Computed values

formula & space group & functional & calculated density [g/cc] & signed distance to the hull of all other phases (positive above) [meV/atom] & cohesive energy Ec [eV atom⁻¹] \\
\hline
Mg2HgF6 & #31 & r2SCAN meta-GGA & 5.56 & 38 & 4.07 \\